At the DFT (r2SCAN) level, TbCeSe3 (Pnma) shows a cell volume V (20 atoms) of 520.6 Å³ and a volume per atom of 26.03 Å³.

According to SevenNet-0 (machine-learned potential), Ni2RuIrSi4 (Pm) has a unit cell volume of 105.9 Å³ and a number of formula units Z of 1.

At the MACE-MPA-0 (machine-learned potential) level, InSc2N3 (P-3m1) shows a unit cell volume (6 atoms) of 72.02 Å³ and a volume per atom of 12.00 Å³.

According to DFT (PBEsol), PbIrV (F-43m) has a unit cell volume of 229.7 Å³ and a number of formula units Z of 4.

At the MACE-MPA-0 (machine-learned potential) level, Ga2NAs (Pmn2_1) shows a conventional cell volume of 136.9 Å³, a number of formula units Z of 2 and a volume per atom of 17.12 Å³.

According to PBEsol+D3, PbLiCsF6 (P312) has a volume of the conventional unit cell of 168.7 Å³, a number of formula units Z of 1 and a volume per atom of 18.75 Å³.

At the PET-OMat-S (machine-learned potential) level, Ca2AuP (Cm) shows a conventional cell volume (8 atoms) of 219.6 Å³.

According to PET-OMAD-S (machine-learned potential), AlIn2SbAs2 (I-4m2) has a conventional cell volume of 338.9 Å³ and a number of formula units Z of 2.

At the DFT (r2SCAN) level, CdGeTeO6 (P312) shows a conventional cell volume of 107.7 Å³ and a number of atoms in the cell of 9.

At the DFT (r2SCAN) level, SrN2 (strontium pernitride) (C2/c) shows a cell volume of 183.1 Å³, a number of atoms in the cell of 12 and a volume per atom of 15.26 Å³.

According to DFT (PBE), OsCoO4 (I-4) has a volume of the unit cell (12 atoms) of 238.1 Å³ and a volume per atom of 19.84 Å³.

According to DFT (r2SCAN), Ta7SrO9 (P4/mmm) has a volume of the unit cell (17 atoms) of 214.6 Å³ and a volume per atom of 12.62 Å³.

According to DFT (r2SCAN), Cu4CdO5 (I-4m2) has a volume of the conventional unit cell of 239.7 Å³ and a number of atoms in the cell of 20.

At the DFT (PBEsol) level, Al2NiCo2Ru (P3m1) shows a cell volume V (Z = 1) of 69.95 Å³ and a volume per atom of 11.66 Å³.

At the DFT (r2SCAN) level, Ca6SiGeN6 (R3) shows a unit cell volume (hexagonal axes) of 664.6 Å³ and a number of formula units Z of 3.

At the r2SCAN+U level, BeCu24Dy4Na3O32 (R3) shows a unit-cell volume (hexagonal axes) of 2033 Å³, a number of formula units Z of 3 and a volume per atom of 10.59 Å³.

At the r2SCAN-L level, SrZnSi (P63/mmc) shows a cell volume (6 atoms) of 141.6 Å³.

At the GFN1-xTB (tight binding) level, AlGa3O6 (R3) shows a unit-cell volume (hexagonal axes) of 309.9 Å³ and a number of formula units Z of 3.

According to BEEF-vdW, Ga2CuTi6 (P-62m) has a cell volume of 147.0 Å³, a number of atoms in the cell of 9 and a volume per atom of 16.33 Å³.

At the DFT (r2SCAN) level, Lu2HfH2O4 (P-3m1) shows a unit cell volume of 102.8 Å³ and a number of atoms in the cell of 9.

According to DFT (r2SCAN), Ca2N (calcium subnitride) (Fd-3m) has a unit-cell volume (Z = 16) of 1105 Å³.

According to DFT (PBE), Mg3N2O8 (P2_1/c) has a unit cell volume of 284.1 Å³ and a number of atoms in the cell of 26.

At the N12 level, InScO3 (Pnma) shows a volume of the conventional unit cell of 235.6 Å³ and a number of atoms in the cell of 20.

According to MS2, CaZnGa3 (I-4m2) has a volume of the unit cell (Z = 2) of 187.4 Å³.

At the DFT (r2SCAN) level, Ni3Ir3Mo4 (P3m1) (remark: doubtful) shows a unit-cell volume of 139.7 Å³ and a number of atoms in the cell of 10.

According to PET-MAD-S 1.6 (machine-learned potential), Y2Pt2In3 (C2/m) has a unit-cell volume (14 atoms) of 310.3 Å³ and a volume per atom of 22.17 Å³.

At the DFT (PBEsol) level, GaSbTe3 (P2_1/m) shows a cell volume V of 300.3 Å³ and a number of atoms in the cell of 10.

According to HSE06+D3(BJ), SnNb3S8 (P-3m1) has a unit cell volume (Z = 1) of 233.3 Å³.

According to DFT (r2SCAN), SnAlAg14 (Amm2) has a volume of the conventional unit cell (32 atoms) of 562.2 Å³.

According to r2SCAN0, YSc5O9 (P31m) has a cell volume (Z = 1) of 169.1 Å³.

According to WC, Sr4Ag (Pm-3m) has a cell volume V of 218.0 Å³, a number of formula units Z of 1 and a volume per atom of 43.60 Å³.

At the r2SCAN0 level, CoNi2Cs2S4 (Fmmm) shows a volume of the conventional unit cell of 884.4 Å³ and a number of atoms in the cell of 36.